First-principles data

- As1 Cu1 In2 Te2 [No. 119]: Boltzmann equation in r²SCAN+rVV10 relative coherence contribution to the lattice thermal conductivity at 300 K (BTE, r2SCAN) 1.00 %, lattice thermal conductivity anisotropy κ_max/κ_min at 300 K (dispersion-corrected r2SCAN) 1.5, smallest principal value of the lattice thermal conductivity tensor at 300 K from r²SCAN with van der Waals interactions 6.48 W/(m·K), mean relative phonon linewidth at 300 K (dispersion-corrected r2SCAN) 1.4 %, average κL at 300 K (BTE, r2SCAN) 8.65 W/(m·K)
- Co3 Mo2 Rh3 [No. 187]: DFT (r2SCAN) distance between the nearest molybdenum and cobalt atoms 2.61 Å, distance between the nearest cobalt and rhodium atoms 2.62 Å, distance between the nearest molybdenum and rhodium atoms 2.64 Å